r2SCAN + spin-orbit coupling run on CrFeB2 in #38 finished: μ₀M_spin = 0.99 T
r2SCAN + spin-orbit coupling run on CrMnP in #189 finished: μ₀M_spin = 0.43 T